{"compound": "Li2ScBS4", "space_group": "I-4", "method": "optB86b-vdW", "unit cell volume [Å³]": 301.8, "number of atoms in the cell": 16}
{"compound": "SnWO5", "space_group": "Pm", "method": "PBEsol", "unit cell volume [Å³]": 95.52, "number of atoms in the cell": 7, "volume per atom [Å³]": 13.65}
{"compound": "Cd7S6Se", "space_group": "R3m", "method": "PBEsol", "unit cell volume (hexagonal axes) [Å³]": 1057, "number of atoms in the cell": 42}
{"compound": "cubic perovskite BaGeO3", "space_group": "Pm-3m", "method": "PBE", "unit cell volume [Å³]": 64.70, "number of formula units Z": 1}